Simulation summary

When Na2CaFe2O5 (P-1, no. 2) is calculated with r2SCAN+U, the cell volume (Z = 2) is 223.6 Å³.
We ran PBEsol on β-diniobium nitride and found that its cell volume (Z = 3) is 118.5 Å³.
We ran PET-MAD-S 1.6 (machine-learned potential) on Ta3Nb2Se4 (Cm, no. 8) and found that its cell volume (18 atoms) is 333.2 Å³.
When Sr3W2O9 (R-3m, no. 166) is calculated with HSE06, the cell volume (hexagonal axes, Z = 3) is 539.5 Å³.
We ran TM on TaPt6Al (P4/mmm, no. 123) and found that its cell volume is 120.3 Å³ and its number of formula units Z is 1.
When Zr2HgAl (I4/mmm) is calculated with r²SCAN, the cell volume (8 atoms) is 161.3 Å³ and the volume per atom is 20.16 Å³.
We ran r²SCAN on MgMnO3 (R-3) and found that its cell volume (hexagonal axes) is 288.6 Å³ and its number of atoms in the cell is 30.
When Cs4RbKSb2 (P-6m2, no. 187) is calculated with r2SCAN+rVV10, the cell volume is 403.0 Å³, the number of formula units Z is 1 and the volume per atom is 50.38 Å³.
We ran WC on Mg2Hg3Te5 (I-4m2, no. 119) and found that its cell volume is 674.1 Å³ and its number of formula units Z is 2.
When HfZr3Ag2 (P4mm, no. 99) is calculated with HSE06, the cell volume is 127.6 Å³, the number of formula units Z is 1 and the volume per atom is 21.27 Å³.
When Mg2Zn11 (Pm-3) is calculated with r²SCAN, the cell volume (39 atoms) is 592.4 Å³.
When CuAu-ordered InGaSb2 is calculated with LDA, the cell volume is 124.1 Å³, the number of formula units Z is 1 and the volume per atom is 31.02 Å³.
We ran r²SCAN on Cu4Au (I4/m, no. 87) and found that its cell volume (Z = 2) is 127.4 Å³.
When La2CoGaO6 (R-3, no. 148) is calculated with r²SCAN, the cell volume (hexagonal axes) is 340.2 Å³ and the number of atoms in the cell is 30.
When Bi2CSe (Cm, no. 8) is calculated with SevenNet-l3i5 (machine-learned potential) (remark: doubtful: this method may have relaxed the cell to another structure than the given one), the cell volume is 177.7 Å³ and the number of formula units Z is 2.
When In3GaAsPSb2 (Amm2, no. 38) is calculated with r²SCAN, the cell volume is 472.1 Å³ and the number of formula units Z is 2.
We ran r²SCAN on Ni3Zn5 (Cmmm, no. 65) and found that its cell volume is 193.6 Å³ and its number of formula units Z is 2.
We ran optB88-vdW on Mg3La (Fm-3m) and found that its cell volume (16 atoms) is 416.9 Å³.
When Sr3Bi2Fe2O9 (Fmm2, no. 42) is calculated with r²SCAN, the cell volume (Z = 4) is 958.7 Å³.
When TaPt3 (P4/mmm, no. 123) is calculated with EAM (force field) (remark: doubtful: it relaxed to a cell whose proportions differ from the given one's by over 8%), the cell volume (Z = 1) is 63.11 Å³.
When Sc2RuB2 (Cmmm, no. 65) is calculated with r²SCAN, the cell volume (Z = 2) is 127.1 Å³.
When B1 indium nitride is calculated with TPSS, the cell volume (8 atoms) is 102.9 Å³.
When Co3AgCu2 (P3m1, no. 156) is calculated with EAM (force field), the cell volume is 75.34 Å³ and the number of atoms in the cell is 6.
When rubidium tetracyanoborate (I41/a, no. 88) is calculated with r2SCAN+rVV10, the cell volume is 797.6 Å³ and the number of atoms in the cell is 40.